First-principles data

Crystal & Symmetry & Case & Functional & Charge-carrier drift mobility μ at a temperature of 300 K [cm2/V·s] & Weighted mobility μ$_{w}$ at room temperature [cm2/V·s] & Diffusivity at room temperature [cm²/s] & Momentum scattering time (300 K) [fs] & Relative contribution of the acoustic branches to electrical resistivity (nearest 5%) & m*$_{cond}$(300 K) [m0] \\
\hline
GeSi3 & P-4m2 & holes & PBEsol on HSE06 bands + SOC & 1100 & 370 & 28 & 240 & 40 & 0.37 \\